Calculations on BaPt intermetallic [No. 194] with r²SCAN yield an energy of the highest-frequency phonon mode of 18 meV.